Computed values

compound  symmetry  system  theory  result
HfFeGa5  P4/mmm, No. 123  -2.4% uniaxial strain along [100]  DFT-PBEsol  wavenumber of the lowest-lying optical phonon at the Brillouin zone centre (negative if imaginary) 96.55 cm⁻¹
Mn2TaSi  Fm-3m, No. 225  double counting: fixed, bands: pbesol, kelvin: 600  PBEsol+DMFT at 600 K with a fixed double counting, paramagnetic  gap in the paramagnetic DMFT spectral function 0.0 eV; m*/m_band (DMFT) 1.50; Sommerfeld coefficient γ per formula unit from DMFT 14.6 mJ/(mol K²); largest long-lived local moment along one axis in paramagnetic DMFT 0.40 μB; maximum root-mean-square z component of the instantaneous local moment in DMFT 1.86 μB